Task: estimate the r2SCAN with HSE06 band edges result for a magnesium substitutional on indium in tetragonal InO6Sr2Ta (I4/m, tetragonal) (at the chemical potential limit most favorable to the defect) (remark: further charges may be stable; The perfect crystal gains by a distortion that a defect or a carrier set off in another calculation, so it is probably unstable at 0 K, and these numbers are for the undistorted form).
Answer: formation energy with Fermi level at valence band top (charge -1) 2.21 eV

Q: What does r2SCAN with HSE06 band edges give for a zirconium substitutional on lanthanum in monoclinic LaO9V3 (P2_1/m, monoclinic) (at the chemical potential limit most favorable to the defect)?
A: The formation energy with Fermi level at valence band top (charge +1) is -0.77 eV and the formation energy with Fermi level at valence band top (charge 0) is 1.90 eV.

Q: What does r2SCAN+rVV10 with HSE06 band edges give for Pb on Tl's site in Tl3VSe4 (I-43m) (in the growth that favours it most)?
A: The formation energy with Fermi level at valence band top (charge +1) is -0.66 eV and the formation energy with Fermi level at valence band top (charge 0) is 0.82 eV.

Q: What does r2SCAN with HSE06 band edges give for antisite lanthanum on the zinc sublattice in orthorhombic As3LaZn3 (Pnma, orthorhombic) (4c site at fractional coordinates (0.05, 0.25, 0.77), growth optimized for forming this defect) (remark: further charges may be stable)?
A: The formation energy with Fermi level at valence band top (charge +1) is 1.32 eV and the formation energy with Fermi level at valence band top (charge 0) is 1.76 eV.

Q: What does r2SCAN+rVV10 with HSE06 band edges give for Se vacancy in ZnIn2TeSe3 (P1) (site 1a at 0.65 0.62 0.75, in the growth that favours it most) (remark: further charges may be stable)?
A: The formation energy with Fermi level at valence band top (charge +2) is 1.00 eV, the formation energy with Fermi level at valence band top (charge +1) is 1.56 eV, the formation energy with Fermi level at valence band top (charge 0) is 1.45 eV, the formation energy with Fermi level at valence band top (charge -1) is 3.19 eV and the formation energy with Fermi level at valence band top (charge -2) is 4.75 eV.

Q: What does r2SCAN+rVV10 with HSE06 band edges give for an iron substitutional on germanium in orthorhombic Ba2GeS4 (Pnma, orthorhombic) (at the chemical potential limit most favorable to the defect) (remark: The perfect crystal gains by a distortion that a defect or a carrier set off in another calculation, so it is probably unstable at 0 K, and these numbers are for the undistorted form)?
A: The formation energy with Fermi level at valence band top (charge +2) is -0.41 eV, the formation energy with Fermi level at valence band top (charge +1) is -0.17 eV, the formation energy with Fermi level at valence band top (charge 0) is 0.53 eV, the formation energy with Fermi level at valence band top (charge -1) is 1.73 eV, the formation energy with Fermi level at valence band top (charge -2) is 4.54 eV and the formation energy with Fermi level at valence band top (charge -3) is 8.28 eV.

Q: What does r2SCAN with HSE06 band edges give for a nitrogen-site vacancy in monoclinic Al2GaN3 (Cm, monoclinic) (2a position (0.85, 0, 0.82), optimal growth conditions for forming this defect) (remark: further charges may be stable)?
A: The formation energy with Fermi level at valence band top (charge +3) is -1.64 eV, the formation energy with Fermi level at valence band top (charge +2) is -1.01 eV, the formation energy with Fermi level at valence band top (charge +1) is -0.38 eV, the formation energy with Fermi level at valence band top (charge 0) is 3.18 eV, the formation energy with Fermi level at valence band top (charge -1) is 7.11 eV and the formation energy with Fermi level at valence band top (charge -2) is 12.16 eV.

Q: What does r2SCAN+rVV10 with HSE06 band edges give for Cl on O's site in Te2SO7 (Pmn21) (site 2a at 0 0.71 0.67, in the growth that favours it most) (remark: The perfect crystal gains by a distortion that a defect or a carrier set off in another calculation, so it is probably unstable at 0 K, and these numbers are for the undistorted form)?
A: The formation energy with Fermi level at valence band top (charge +1) is -0.90 eV, the formation energy with Fermi level at valence band top (charge 0) is 2.55 eV and the formation energy with Fermi level at valence band top (charge -1) is 4.65 eV.

Q: What does r2SCAN+rVV10 with HSE06 band edges give for a tellurium-site vacancy in monoclinic Ag2GeHgSTe3 (Cm, monoclinic) (Wyckoff site 4b, x = 0.38, y = 0.27, z = 0.28, growth conditions minimizing the defect formation energy)?
A: The formation energy with Fermi level at valence band top (charge -2) is 2.27 eV.

Q: What does r2SCAN+rVV10 with HSE06 band edges give for O on P's site in AgIn3P2Se2 (P-4m2) (in the growth that favours it most) (remark: further charges may be stable)?
A: The formation energy with Fermi level at valence band top (charge 0) is 2.35 eV and the formation energy with Fermi level at valence band top (charge -1) is 3.40 eV.

Task: estimate the r2SCAN with HSE06 band edges result for a potassium-site vacancy in rhombohedral KO2Sc (R-3m, rhombohedral) (at the chemical potential limit most favorable to the defect) (remark: further charges may be stable).
Answer: formation energy with Fermi level at valence band top (charge 0) 1.19 eV and formation energy with Fermi level at valence band top (charge -1) 1.99 eV

Task: estimate the r2SCAN+rVV10 with HSE06 band edges result for Li on Zn's site in Zn2TeSe (Cm) (site 2a at 0.75 0 0.22, in the growth that favours it most).
Answer: formation energy with Fermi level at valence band top (charge 0) 0.90 eV and formation energy with Fermi level at valence band top (charge -1) 0.95 eV

Task: estimate the r2SCAN with HSE06 band edges result for a silicon substitutional on aluminum in orthorhombic AlIn2N3 (Cmc2_1, orthorhombic) (in equilibrium with the host's decomposition products) (remark: Its formation energy is below zero at every Fermi level, so either the crystal takes up this defect in bulk, or a competing phase that would limit it isn't listed).
Answer: formation energy with Fermi level at valence band top (charge +1) -2.17 eV and formation energy with Fermi level at valence band top (charge 0) -0.13 eV

Q: What does r2SCAN with HSE06 band edges give for a tin-site vacancy in tetragonal Be2GeP4Sn (I-4, tetragonal) (at the chemical potential limit most favorable to the defect)?
A: The formation energy with Fermi level at valence band top (charge +2) is 1.81 eV, the formation energy with Fermi level at valence band top (charge +1) is 1.80 eV, the formation energy with Fermi level at valence band top (charge 0) is 2.29 eV, the formation energy with Fermi level at valence band top (charge -2) is 6.13 eV and the formation energy with Fermi level at valence band top (charge -3) is 7.73 eV.

Task: estimate the r2SCAN with HSE06 band edges result for a sulfur substitutional on nitrogen in 4H-AlN (2a position (0, 0, 0.31), optimal growth conditions for forming this defect) (remark: further charges may be stable).
Answer: formation energy with Fermi level at valence band top (charge +1) -1.76 eV

Task: estimate the r2SCAN with HSE06 band edges result for a promethium substitutional on gallium in rhombohedral AlGaO3 (R32, rhombohedral) (at the chemical potential limit most favorable to the defect) (remark: further charges may be stable).
Answer: formation energy with Fermi level at valence band top (charge +2) 2.42 eV, formation energy with Fermi level at valence band top (charge +1) 1.85 eV and formation energy with Fermi level at valence band top (charge 0) 2.94 eV

Q: What does r2SCAN+rVV10 with HSE06 band edges give for Te on Cd's site in Cd4Te3Se (P-43m) (in the growth that favours it most)?
A: The formation energy with Fermi level at valence band top (charge +2) is 0.86 eV, the formation energy with Fermi level at valence band top (charge +1) is 1.09 eV, the formation energy with Fermi level at valence band top (charge 0) is 1.48 eV, the formation energy with Fermi level at valence band top (charge -1) is 3.01 eV and the formation energy with Fermi level at valence band top (charge -2) is 4.44 eV.

Task: estimate the r2SCAN+rVV10 with HSE06 band edges result for F on O's site in C16H12K2O6 (P21/c) (site 4e at 0.08 0.66 0.32, in equilibrium with the phases into which the crystal would decompose).
Answer: formation energy with Fermi level at valence band top (charge +1) -0.36 eV, formation energy with Fermi level at valence band top (charge 0) 2.32 eV and formation energy with Fermi level at valence band top (charge -1) 7.00 eV

Q: What does r2SCAN with HSE06 band edges give for a silicon substitutional on gallium in rhombohedral AlGaP2 (R3m, rhombohedral) (at the chemical potential limit most favorable to the defect)?
A: The formation energy with Fermi level at valence band top (charge +1) is -1.07 eV, the formation energy with Fermi level at valence band top (charge 0) is 1.14 eV and the formation energy with Fermi level at valence band top (charge -1) is 3.69 eV.

Task: estimate the r2SCAN+rVV10 with HSE06 band edges result for a lithium substitutional on cadmium in tetragonal AgCd2InSe4 (I-42m, tetragonal) (at the chemical potential limit most favorable to the defect).
Answer: formation energy with Fermi level at valence band top (charge +1) 1.64 eV, formation energy with Fermi level at valence band top (charge 0) 0.98 eV and formation energy with Fermi level at valence band top (charge -1) 1.04 eV

Q: What does r2SCAN+rVV10 with HSE06 band edges give for a zirconium substitutional on terbium in monoclinic Rb2ScTbTe4 (P2/m, monoclinic) (at the chemical potential limit most favorable to the defect)?
A: The formation energy with Fermi level at valence band top (charge +1) is -0.95 eV, the formation energy with Fermi level at valence band top (charge 0) is 0.22 eV, the formation energy with Fermi level at valence band top (charge -1) is 1.86 eV and the formation energy with Fermi level at valence band top (charge -2) is 3.81 eV.

Q: What does r2SCAN with HSE06 band edges give for Ag vacancy in CaAgScS3 (P21/m) (in the growth that favours it most) (remark: further charges may be stable)?
A: The formation energy with Fermi level at valence band top (charge 0) is 0.07 eV and the formation energy with Fermi level at valence band top (charge -1) is 0.18 eV.

Q: What does r2SCAN with HSE06 band edges give for As on P's site in CaIn2P2 (P63/mmc) (in the growth that favours it most)?
A: The formation energy with Fermi level at valence band top (charge 0) is 0.02 eV.

Task: estimate the r2SCAN with HSE06 band edges result for a nickel substitutional on yttrium in monoclinic LaO12Y7 (C2/c, monoclinic) (at (0.22, 0.25, 0.72), Wyckoff 8f, defect E_form minimized over allowed chemical potentials) (remark: further charges may be stable).
Answer: formation energy with Fermi level at valence band top (charge -3) 13.04 eV